Computed values

When C7H13N3O5 (space group No. 4) is calculated with r2SCAN+rVV10, the cell volume V (Z = 2) is 462.0 Å³.